Computed values

Y$_4$N (No. 15); DFT-r2SCAN; mean bond length at the N site for 4-fold coordination: 2.223 angstrom